Computed values

compound; symmetry; theory; result
YAgUS₄; Imma; r2SCAN+rVV10; total magnetic moment per formula unit 2.00 μB
Na₃CaEu₂BiSb₂; Amm2; r2SCAN+rVV10; magnetic moment 0.00 μB per formula unit